First-principles data

Sc5Si2Se2 in Cmce
functional: r2SCAN
N_3d(EF) of Sc in states/(eV·Sc atom): 0.89
N_3p(EF) of Si in states/(eV·Si atom): 0.083
N_4p(EF) of Se in states/(eV·Se atom): 0.036

V4Ge2C in Pbam
functional: r2SCAN
ε″ (interband, 0.5 eV): 55
ε″ (interband, 0.75 eV): 41
ε″ (interband, 1 eV): 34
ε″ (interband, 1.25 eV): 29
ε″ (interband, 1.5 eV): 26
ε″ (interband, 2 eV): 26